{"compound": "Mg3O8V2", "space_group": "R-3m", "system": "substitutional Al on the Mg site (Al_Mg)", "method": "r²SCAN with HSE06 band edges", "remark": "further charges may be stable", "unpaired electrons (charge +1)": 0.00, "unpaired electrons (charge 0)": 1}
{"compound": "MgN2V (11-20)", "space_group": "R-3m", "system": "7.2-Å-thick slab", "method": "HSE06 hybrid DFT", "density of states within about 0.2 eV of the Fermi level [states/eV per atom]": 0.072, "spin polarisation near the Fermi level [%]": 46.14, "largest spin moment on one atom [μB]": 1.064}